In3Te2Se2 [R-3m, #166] by rev-vdW-DF2 -> magnetic moment per formula unit 0.00 μB
Sc-Co-Pt-Ga compound ScCoPtGa [F-43m, #216] by WC (remark: other calculations of this phase find no net moment) -> magnetic moment per formula unit 0.96 μB
Li3PdH3 (lithium palladium hydride) [P63/m, #176] by DFT-r2SCAN -> magnetic moment per formula unit 0.00 μB
Ni2BiPO6 [Cmcm] by DFT-r2SCAN -> magnetic moment per formula unit 0.00 μB
NiHf3S6 (nickel hafnium sulfide) [R-3, #148] by DFT-r2SCAN -> magnetic moment per formula unit 0.00 μB
211 MAX phase Nb2AlC by DFT-r2SCAN -> magnetic moment per formula unit 0.00 μB
CsNaMnH6 (cesium sodium manganese hydride) [F-43m, #216] by DFT-PBEsol (remark: another spin order may be lower) -> magnetic moment per formula unit 3.00 μB
GaPSe4 [P-42c] by r2SCAN+rVV10 -> magnetic moment per formula unit 0.00 μB
LiBO2 [Pnma] by r2SCAN+rVV10 -> magnetic moment per formula unit 0.00 μB
Y2GaP (yttrium gallium phosphide) [Cmcm, #63] by DFT-r2SCAN -> magnetic moment per formula unit 0.00 μB
Cs2HgGe [Cmcm] by DFT-r2SCAN -> magnetic moment per formula unit 0.00 μB
Fe-Pt-Ni compound FePtNi2 [P4/mmm, #123] by DFT-PBEsol -> magnetic moment per formula unit 4.77 μB